First-principles data

Formula; Symmetry; Theory; Average electron effective mass [mₑ]
monoclinic K3Tb2TmSe6; C2/m, No. 12; r²SCAN+rVV10; 0.52
In4Bi3SbS12; Pm; r²SCAN+D3(BJ)-ATM; 0.41
cubic LaNiSb; F-43m, No. 216; DFT-r2SCAN; 0.69
AsOF; P21; r²SCAN+rVV10; 1.40
monoclinic BS2F3; C2/c, No. 15; r²SCAN+rVV10; 2.30
monoclinic Ag3IrF6; P21/c, No. 14; DFT-r2SCAN; 0.52
Rb2Co(SeO4)2·6H2O; P21/c; r²SCAN+U; 0.63
rhombohedral terbium triformate (Tb(HCO2)3); R3m, No. 160; DFT-r2SCAN; 1.30
rhombohedral Na3Rh3GeO8; R-3m, No. 166; DFT-r2SCAN; 0.91
trigonal K2LiRhCl6; P-3m1, No. 164; r²SCAN+rVV10; 1.50
triclinic C2H18N8O8P2; P-1, No. 2; r²SCAN+rVV10; 0.82
monoclinic LaFe2Br8; Cm, No. 8; r²SCAN+U+rVV10; 19.00